First-principles data

Na2PtCl4 in P4/m by r2SCAN meta-GGA -> unit cell volume (Z = 1) 171.8 Å³